First-principles data

| crystal | symmetry | case | method | remark | energy of cleavage [J/m²] |
|---|---|---|---|---|---|
| orthorhombic MoSeTe | Pmn2₁ | free-standing 2D crystal, thickness 1 layer | PBE+D3(BJ) | - | 0.60 |
| rhombohedral AsSbSeTe₂ | R3m | free-standing 2D crystal, thickness 1 layer | PBE+D3(BJ) | - | 0.47 |
| monoclinic MoWNbS₆ | Cm | free-standing 2D crystal, 2 ML | r2SCAN+rVV10 | - | 0.42 |
| Ga2TeSe | P3m1 | sheet, 4 layers | MACE-MPA-0+D3(BJ) (machine-learned potential) | - | 0.37 |
| β-MgCl2 | P-3m1 | sheet, 2 layers | PBE+D3 | - | 0.23 |
| trigonal Ge₂Al₂S₅ | P3̄m1 | free-standing 2D crystal, thickness 1 layer | rev-vdW-DF2 | - | 0.29 |
| Janus SnSSe | P3m1 | free-standing 2D crystal, thickness 1 layer | LDA (VWN) | doubtful: it includes the strain energy of another functional's geometry | 0.20 |
| HfSeTe | P3m1 | sheet, 4 layers | PBE+D3(BJ) | - | 0.48 |
| monoclinic HfSSe | C2/m | free-standing 2D crystal, thickness 1 layer | PET-OMAD-S+D3(BJ) (machine-learned potential) | - | 0.67 |
| monoclinic In₂SeS | C2/m | free-standing 2D crystal, thickness 1 layer | LDA | - | 0.49 |
| tetragonal cupric selenide | P4/nmm | free-standing 2D crystal, 2 ML | r2SCAN+D3(BJ) | - | 0.65 |
| tetragonal Fe₂AsCl | P4mm | free-standing 2D crystal, 3 ML | rev-vdW-DF2 | - | 0.37 |